First-principles data

CoRh2InB in P4/mmm
functional: r2SCAN
unscreened plasma frequency: 2.70 eV
square root of the mean-square Fermi velocity: 3.11 ×10⁵ m/s
electrical resistivity times electron MFP: 22.9 ×10⁻¹⁶ Ω m²
minimum plasma frequency: 2.16 eV
maximum Drude plasma frequency: 3.54 eV
ρλ product along the best axis: 14.1 ×10⁻¹⁶ Ω m²

AlScSi2 in I-4m2
functional: r2SCAN
formation energy: -0.3 eV/atom

ordered Mg0.5Hg0.5Se in P3m1, Co_Mg, in the growth that favours it most
functional: r²SCAN+rVV10 with HSE06 band edges
formation energy in the +1 charge state with the Fermi level at the valence band maximum: 0.51 eV
formation energy in the 0 charge state with the Fermi level at the valence band maximum: 0.24 eV
formation energy in the -1 charge state with the Fermi level at the valence band maximum: 1.97 eV

SrAuCuSi2 in I-4m2, (100) surface, 8.5 Å film
functional: r2SCAN
workfunction: 3.9 eV

raspite (WPbO4), at 600 K
functional: r2SCAN
a-axis lattice thermal conductivity: 0.86 W m-1 K-1
lattice thermal conductivity along the b axis: 1.1 W m-1 K-1
lattice thermal conductivity along the c axis: 0.73 W m-1 K-1

V6O13 in Cm
functional: r²SCAN+U
current spin polarization: 100 %

Al5V2Zr in I4/mmm
functional: r2SCAN
avg. Bader charge (Zr): 0.78 e
avg. Bader charge (V): 0.23 e
avg. Bader charge (Al): -0.25 e

VNaK2OF5 in I4mm
functional: r²SCAN+U
asymptotic Curie temperature: -0.50 K

Al12Rh4Ca3 in P63/mmc, (10-10) face, terminated by half a layer of Ca over 4 Al
functional: r2SCAN
γ_avg: 1.34 J/m²
mean tensile surface stress τ (in-plane average): 1.6 N/m

crystalline Hf3NbN4/ZrO2, interfacial oxygen 7 nm⁻²
functional: r2SCAN
remark: a learned potential made the glass; this method failed its lab check
effective gate work function φm,eff: 4.362 eV

Ag8Mg in I4/mmm
functional: r2SCAN
average Bader volume of Mg: 6.2 Å^3
average Bader volume of Ag: 18.8 Å^3

AgPdSbSe3 in P212121
functional: r²SCAN+rVV10
elastic stiffness C44: 14.1 GPa
elastic stiffness C55: 14.5 GPa
elastic stiffness C66: 20.7 GPa

MgSr5O6 in C2/m
functional: r2SCAN
lowest zone-center optical phonon frequency (negative if imaginary): -89.59 cm⁻¹
mean clamped-ion dielectric constant: 3.532
orientationally averaged refractive index in the long-wavelength limit: 1.879

Zn4RhLa in F-43m
functional: r2SCAN
ΔE_hull: 107 meV/atom
cohesive energy: 2.93 eV/atom
density: 8.30 g cm⁻³

InPd2RuSc4 in R-3m
functional: r2SCAN
unscreened plasma frequency: 4.67 eV
square root of the mean-square Fermi velocity: 5.20 ×10⁵ m/s
electrical resistivity times electron MFP: 12.3 ×10⁻¹⁶ Ω m²
minimum plasma frequency: 4.54 eV
maximum Drude plasma frequency: 4.73 eV
ρλ product along the best axis: 12.0 ×10⁻¹⁶ Ω m²

Ba5Mg in P4/mmm
functional: PET-OMat-S (machine-learned potential)
K0: 9 GPa

Cd12V in Im-3
functional: PBEsol
cell volume per atom: 21 Å³/atom

pyrochlore Lu2V2O7 in Fd-3m
functional: r2SCAN
density: 7.675 g cm⁻³
mean distance to the closest neighbouring atom: 1.991 angstrom
a: 9.919 angstrom
average distance from the V site to its 6 nearest neighbors: 1.932 angstrom
experiment: a = 9.923 Å (cubic)

Ga8RhMg2 in P4/mmm
functional: r2SCAN
unscreened Drude plasma frequency ħω_p: 6.80 eV
smallest eigenvalue of the unscreened plasma frequency tensor: 5.84 eV
position of the lowest plasmon resonance: 14.16 eV
localized surface plasmon resonance quality factor −ε1/ε2 at 633 nm: 0.78
absorptance averaged over the solar spectrum in the opaque limit: 21 %
T_vis of a 10 nm film: 11 %

Ag2Au3 in C2/m, -2.4% biaxial strain in the (001) plane
functional: r2SCAN
theoretical bandgap: 0.0 eV

MoPt2-type Pt2W, at 300 K
functional: r2SCAN
v_median of heat carriers along the axis of largest κ: 1.4 km/s
median relaxation time τ of the heat carriers in the direction of maximum thermal conductivity: 15 ps

OsCd2NaO6 in P21/c, Os-189 Moessbauer spectrometry
functional: r2SCAN
Os Mössbauer isomer shift with respect to the ¹⁸⁹Ir source: -1.90 mm/s

KAlCr2O8 in P-3m1
functional: HSE06
theoretical bandgap: 3.6 eV

CuPd2Nb3 in P4/mmm
functional: r2SCAN
ε2^inter(3 eV): 16
ε2^inter(5 eV): 9.8

VAgF6 in C2/m, negative charge carriers (e⁻)
functional: r²SCAN + SOC
remark: The undoped crystal's own electrons and holes change the coefficient by 10 μV/K or more up to 10¹⁸ per cm³ at 600 K and up to 10²⁰ at 900 K, and the second set's often at heavier doping and lower temperature too. Those values, of which some even have their sign reversed, hang on the gap, and on giving electrons and holes the same relaxation time. r2SCAN usually makes a gap too narrow. HSE06 gives these bands a gap of 2.10 eV; The electrons are so heavy that they may hop rather than move in bands, which the calculation assumes
thermoelectric power at 900 K and a carrier density of 1e+18 cm⁻³: 505 uV/K
thermoelectric power at 900 K and a carrier density of 1e+19 cm⁻³: 180 uV/K
thermoelectric power at 900 K and a carrier density of 1e+20 cm⁻³: -469 uV/K
thermoelectric power at 900 K and a carrier density of 1e+21 cm⁻³: -302 uV/K

Sr6S5Se in C2/m
functional: PBEsol
K0: 52 GPa

Sc5RbS8 in C2/m
functional: HSE06
theoretical bandgap: 2.5 eV

37.1In2O3·14.4Ga2O3·27.3SnO2·21.2ZnO glass
functional: r²SCAN+rVV10
remark: a learned potential made the glass
optical dielectric constant: 4.27
static relative permittivity: 17.5

X1-Y2SiO5, Fe_Y, site 4e at 0.03 0.13 0.23
functional: HSE06
(2−/1−) CTL above the VBM: 5.86 eV
(2−/1−) CTL below the CBM: 0.66 eV

Zr2NbC in Cmcm, +3% biaxial strain in the (010) plane
functional: PET-OMat-S (machine-learned potential)
cell volume per atom: 17 Å³/atom

NbIrP in P-62m
functional: r2SCAN
K0: 253 GPa

V6IrGe in Pm-3
functional: r2SCAN
elastic stiffness C11: 399 GPa
elastic stiffness C12: 136 GPa
elastic stiffness C44: 95.3 GPa